Calculated properties

Calculations on L12 ScPd₃ (space group Pm3̄m) with LDA+SOC yield a density of states within about 0.2 eV of the Fermi level of 0.635 states/eV per atom and a mean Fermi velocity of 3.735 10⁵ m/s.
With r²SCAN, we obtain for TiP (space group P6₃/mmc) a density of states within about 0.2 eV of the Fermi level of 0.382 states/eV per atom.
Calculations on ReC₂ (space group P6₃/mmc) (keeping the ReB₂ lattice) with DFT-LDA yield a density of states within about 0.2 eV of the Fermi level of 0.544 states/eV per atom.
Calculations on fluorite-type PtSn2 (space group Fm-3m) with GGA-PBE yield a density of states within about 0.2 eV of the Fermi level of 0.369 states/eV per atom and a mean Fermi velocity of 8.752 10⁵ m/s.
Calculations on a (101̄0)-oriented NiAs-type SnCu surface (14.1 Å thick film) with WC yield a density of states within about 0.2 eV of the Fermi level of 0.412 states/eV per atom.
Calculations on C15 ZrMo₂ with GGA-PBE yield a density of states within about 0.2 eV of the Fermi level of 0.545 states/eV per atom.
With GGA-PBEsol, we obtain for InVNAs (space group P3m1) (remark: doubtful) a density of states within about 0.2 eV of the Fermi level of 0.858 states/eV per atom and a mean Fermi velocity of 3.426 10⁵ m/s.
Calculations on fcc Ir (space group Fm-3m) (at 7.5 GPa) with optB88-vdW yield a density of states within about 0.2 eV of the Fermi level of 0.925 states/eV per atom and a mean Fermi velocity of 7.865 10⁵ m/s.